Calculated properties

- KGaSiS$_4$ (space group I-4): PBEsol cell volume V (14 atoms) 343.8 Å³
- silver(I) iodide (space group Fm-3m): PBE+D3 unit cell volume (Z = 4) 228.6 Å³
- ScCsSe$_2$ (scandium cesium selenide) (space group R-3m): PET-OMat-S (machine-learned potential) cell volume V (hexagonal axes, 12 atoms) 357.5 Å³
- titania (space group Pmmn): r²SCAN+rVV10 volume of the conventional unit cell (6 atoms) 65.76 Å³
- bismuth (space group Pnma): r²SCAN+rVV10 unit-cell volume 554.9 Å³, number of atoms in the cell 16
- HfNb$_3$Ti$_2$C$_6$ (hafnium niobium titanium carbide) (space group C2/m): PET-OMat-S (machine-learned potential) unit-cell volume (Z = 2) 269.3 Å³
- Al$_3$P$_2$As (space group P3m1): GFN1-xTB (tight binding) cell volume (Z = 1) 128.7 Å³, volume per atom 21.46 Å³
- NbFeB$_3$ (niobium iron boride) (space group Cmcm): r2SCAN unit cell volume 176.4 Å³, number of formula units Z 4, volume per atom 8.820 Å³
- Zr$_{12}$Si$_8$SeS$_3$ (space group P2$_1$/m): r2SCAN unit cell volume 861.1 Å³, number of formula units Z 2
- Na$_3$BaCa$_2$P$_2$Sb (space group Amm2): r²SCAN+D4 volume of the unit cell (Z = 2) 473.5 Å³
- Ca$_3$Mg$_3$FeP$_4$ (calcium magnesium iron phosphide) (space group P6$_3$mc): PBE unit cell volume (Z = 2) 450.1 Å³
- Ru-Ni compound Ru$_5$Ni$_3$ (space group C2/m): PBEsol unit cell volume 197.2 Å³, number of atoms in the cell 16